DFT results

We ran r²SCAN shifted to the HSE06 gap + SOC on K2TlSbCl6 (R3) and found that its absorption threshold for vertical transitions at α = 1 μm⁻¹ is 2.94 eV, its calculated offset of the absorption onset above the band gap is 0.05 eV, its absorption threshold for vertical transitions at α = 10 μm⁻¹ is 3.61 eV, its absorption coefficient at 589 nm from direct transitions is 0.00 per μm and its photovoltaic efficiency limit of a 0.5 μm film from direct optical transitions is 5.1 %.
We ran r²SCAN+U+rVV10 shifted to the HSE06 gap on Fe₂(C₂O₄)(HPO₄)₂·4H₂O (P2₁/c, #14) and found that its absorption threshold for vertical transitions at α = 1 μm⁻¹ is 4.11 eV, its calculated offset of the absorption onset above the band gap is 0.00 eV, its absorption threshold for vertical transitions at α = 10 μm⁻¹ is 4.37 eV, its absorption coefficient at 589 nm from direct transitions is 0.00 per μm and its photovoltaic efficiency limit of a 0.5 μm film from direct optical transitions is 0.0 %.
We ran r²SCAN+rVV10 shifted to the HSE06 gap on C₁₂H₁₂CdO₆ (C2/c, #15) and found that its absorption threshold for vertical transitions at α = 1 μm⁻¹ is 3.13 eV, its calculated offset of the absorption onset above the band gap is 0.01 eV, its absorption threshold for vertical transitions at α = 10 μm⁻¹ is 3.18 eV and its absorption coefficient at 589 nm from direct transitions is 0.00 per μm.
When C₄H₆O₂N₂ (P2₁/c, #14) is calculated with r²SCAN+rVV10 shifted to the HSE06 gap, the absorption threshold for vertical transitions at α = 1 μm⁻¹ is 6.25 eV, the calculated offset of the absorption onset above the band gap is 0.39 eV, the absorption threshold for vertical transitions at α = 10 μm⁻¹ is 6.32 eV, the absorption coefficient at 589 nm from direct transitions is 0.00 per μm and the photovoltaic efficiency limit of a 0.5 μm film from direct optical transitions is 0.0 %.
When MgCoIO6 (P312) is calculated with r²SCAN shifted to the HSE06 gap, the absorption threshold for vertical transitions at α = 1 μm⁻¹ is 4.60 eV, the calculated offset of the absorption onset above the band gap is 0.73 eV, the absorption threshold for vertical transitions at α = 10 μm⁻¹ is 4.77 eV, the absorption coefficient at 589 nm from direct transitions is 0.00 per μm and the photovoltaic efficiency limit of a 0.5 μm film from direct optical transitions is 0.0 %.
We ran r²SCAN+rVV10 shifted to the HSE06 gap on TcK₂Br₄Cl₂ (C2/m, #12) and found that its absorption threshold for vertical transitions at α = 1 μm⁻¹ is 2.98 eV, its calculated offset of the absorption onset above the band gap is 0.21 eV, its absorption threshold for vertical transitions at α = 10 μm⁻¹ is 3.04 eV, its absorption coefficient at 589 nm from direct transitions is 0.00 per μm and its photovoltaic efficiency limit of a 0.5 μm film from direct optical transitions is 4.9 %.
We ran r²SCAN shifted to the HSE06 gap on SrSiTeO₆ (P3̄1c, #163) and found that its absorption threshold for vertical transitions at α = 1 μm⁻¹ is 5.77 eV, its calculated offset of the absorption onset above the band gap is 0.33 eV, its absorption threshold for vertical transitions at α = 10 μm⁻¹ is 6.13 eV, its absorption coefficient at 589 nm from direct transitions is 0.00 per μm and its photovoltaic efficiency limit of a 0.5 μm film from direct optical transitions is 0.0 %.
When Al₂Mg₂SrN₄ (Cm, #8) is calculated with r²SCAN shifted to the HSE06 gap, the absorption threshold for vertical transitions at α = 1 μm⁻¹ is 4.04 eV, the calculated offset of the absorption onset above the band gap is 0.37 eV, the absorption threshold for vertical transitions at α = 10 μm⁻¹ is 4.45 eV, the absorption coefficient at 589 nm from direct transitions is 0.00 per μm and the photovoltaic efficiency limit of a 0.5 μm film from direct optical transitions is 0.1 %.
We ran r²SCAN shifted to the HSE06 gap on Mg3TiO2(BO3)2 (Pmc21) and found that its absorption threshold for vertical transitions at α = 1 μm⁻¹ is 4.22 eV, its calculated offset of the absorption onset above the band gap is 0.07 eV, its absorption threshold for vertical transitions at α = 10 μm⁻¹ is 4.58 eV, its absorption coefficient at 589 nm from direct transitions is 0.00 per μm and its photovoltaic efficiency limit of a 0.5 μm film from direct optical transitions is 0.0 %.
We ran r²SCAN+rVV10 shifted to the HSE06 gap on TmNdK₂S₄ (P2/m, #10) (remark: 4f levels left out) and found that its absorption threshold for vertical transitions at α = 1 μm⁻¹ is 3.63 eV, its calculated offset of the absorption onset above the band gap is 0.50 eV, its absorption threshold for vertical transitions at α = 10 μm⁻¹ is 3.84 eV, its absorption coefficient at 589 nm from direct transitions is 0.00 per μm and its photovoltaic efficiency limit of a 0.5 μm film from direct optical transitions is 1.1 %.
We ran r²SCAN shifted to the HSE06 gap on ZnCu₂F₈ (P4/mcc, #124) and found that its absorption threshold for vertical transitions at α = 1 μm⁻¹ is 3.80 eV, its calculated offset of the absorption onset above the band gap is 0.30 eV, its absorption threshold for vertical transitions at α = 10 μm⁻¹ is 4.00 eV, its absorption coefficient at 589 nm from direct transitions is 0.00 per μm and its photovoltaic efficiency limit of a 0.5 μm film from direct optical transitions is 0.3 %.
We ran r²SCAN shifted to the HSE06 gap on InTaP₂O₈ (C2/m, #12) and found that its absorption threshold for vertical transitions at α = 1 μm⁻¹ is 3.89 eV, its calculated offset of the absorption onset above the band gap is 0.29 eV, its absorption threshold for vertical transitions at α = 10 μm⁻¹ is 5.16 eV, its absorption coefficient at 589 nm from direct transitions is 0.00 per μm and its photovoltaic efficiency limit of a 0.5 μm film from direct optical transitions is 0.3 %.